crystal	symmetry	theory	result
YSc$_{2}$InN$_{4}$	Cmmm	DFT-PBEsol	volume of the unit cell (16 atoms) 197.8 Å³; volume per atom 12.36 Å³
CaHfCl$_{6}$	R$\bar{3}$	SCAN+rVV10	unit cell volume (hexagonal axes) 618.1 Å³; number of formula units Z 3